Simulation summary

Within PBEsol, stannite Cu2HgGeTe4 (I-42m) is found to have a unit-cell volume of 447.5 Å³ and a number of atoms in the cell of 16.
Ca$_6$Al$_2$O (#12) was studied in PBEsol, where its unit-cell volume equals 466.8 Å³, its number of atoms in the cell equals 18 and its volume per atom equals 25.93 Å³.
Within PBEsol, Ti$_2$RuRh$_5$ (#139) is found to have a unit-cell volume of 219.4 Å³ and a number of atoms in the cell of 16.
NbC (P-6m2) was studied in r2SCAN, where its unit-cell volume equals 23.20 Å³ and its number of formula units Z equals 1.
Within PET-OMAD-S+D3(BJ) (machine-learned potential), zinc-blende copper monochloride (#216) is found to have a unit-cell volume (8 atoms) of 142.9 Å³.
Ti$_4$O$_5$ (#87) was studied in GFN1-xTB (tight binding), where its unit-cell volume (Z = 2) equals 178.8 Å³.
Within PET-MAD-S 1.6 (machine-learned potential), In$_4$AsSb$_3$ (#156) is found to have a unit-cell volume (8 atoms) of 266.0 Å³ and a volume per atom of 33.25 Å³.
TaMn$_4$Ni$_{15}$ (#123) was studied in r2SCAN, where its unit-cell volume equals 227.2 Å³ and its number of atoms in the cell equals 20.
Within HSE06, Ca3Al3GeTaO12 (Ia-3) is found to have a unit-cell volume (160 atoms) of 1829 Å³.
Within r²SCAN+U, W$_{17}$O$_{47}$ (#10) is found to have a unit-cell volume of 867.2 Å³, a number of formula units Z of 1 and a volume per atom of 13.55 Å³.
Cu$_3$Ge (tricopper germanide) (#221) was studied in r2SCAN, where its unit-cell volume (Z = 1) equals 49.56 Å³ and its volume per atom equals 12.39 Å³.
Within SCAN, SrCa$_4$Bi$_2$O$_2$ (#25) is found to have a unit-cell volume (Z = 1) of 225.5 Å³ and a volume per atom of 25.06 Å³.
Within PBEsol, cubic zirconium(III) nitride is found to have a unit-cell volume of 94.34 Å³ and a number of atoms in the cell of 8.
Sr2TaTiO6 (Fm-3m) was studied in PBEsol, where its unit-cell volume (40 atoms) equals 498.1 Å³ and its volume per atom equals 12.45 Å³.
Within OFR2, Ba2Zn3S5 (Cmmm) is found to have a unit-cell volume of 490.0 Å³ and a number of formula units Z of 2.
Nb$_2$ReO$_3$ (#123) was studied in r2SCAN, where its unit-cell volume equals 72.54 Å³ and its number of formula units Z equals 1.
Within MACE-MPA-0 (machine-learned potential), PbAs$_2$Sb$_2$O$_9$ (#139) is found to have a unit-cell volume (28 atoms) of 422.4 Å³.
Ta$_6$Mo$_5$Ni (#71) was studied in r2SCAN, where its unit-cell volume (Z = 2) equals 390.5 Å³ and its volume per atom equals 16.27 Å³.
NaMnH3 (Pm-3m) was studied in PBEsol (remark: not the ground state), where its unit-cell volume (5 atoms) equals 50.38 Å³ and its volume per atom equals 10.08 Å³.
Y$_2$AlSi$_2$ (#71) was studied in r2SCAN, where its unit-cell volume equals 203.6 Å³ and its number of formula units Z equals 2.
Within r2SCAN, Ca$_2$ZnSi (#38) is found to have a unit-cell volume of 201.1 Å³ and a number of atoms in the cell of 8.
TlCdB$_5$O$_{10}$ (#14) was studied in r2SCAN, where its unit-cell volume (Z = 4) equals 647.4 Å³ and its volume per atom equals 9.520 Å³.
LaPdSi$_2$ (#63) was studied in PBE, where its unit-cell volume equals 317.4 Å³ and its number of formula units Z equals 4.
Within PBEsol, Ga$_4$NP$_2$As (#38) is found to have a unit-cell volume of 293.4 Å³ and a number of formula units Z of 2.